Simulation summary

Calculations on H at an interstitial site next to N at the P position (H_{i}–N_{P}) in zinc blende indium monophosphide (space group #216) with HSE06 yield a net spin magnetic moment m_s at defect charge +1 of 0 Bohr magnetons and a net spin magnetic moment m_s at defect charge 0 of 1 Bohr magnetons.
Calculations on AgPS (space group #62) with r2SCAN yield a maximum polar-mode LO frequency ω_LO of 527 cm⁻¹.